Computed values

| crystal | space group | case | theory | remark | result |
|---|---|---|---|---|---|
| TaNb<sub>2</sub>Ru<sub>2</sub>N<sub>5</sub> | P3m1 | - | r2SCAN | - | density of states within about 0.2 eV of the Fermi level 0.852 states/eV per atom |
| Na2BaBe2F8 | R-3m | - | r2SCAN | - | formation energy -3.6 eV/atom |
| amorphous Si<sub>3</sub>N<sub>4</sub> | - | platinum dopant on a silicon site | HSE06 | this method missed its lab check in oxides; a learned potential made the glass | standard deviation over sites of the vertical level above valence band (charge 0 to -1) 0.65 eV; standard deviation over sites of the vertical level above valence band (charge -1 to -2) 0.63 eV; standard deviation over sites of the vertical level above valence band (charge -2 to -1) 0.29 eV; standard deviation over sites of the vertical level above valence band (charge -3 to -2) 0.44 eV |
| ScPdZn | Cmcm | - | r2SCAN | - | interband ε2 (3 eV) 9.5; interband ε2 (5 eV) 9.5 |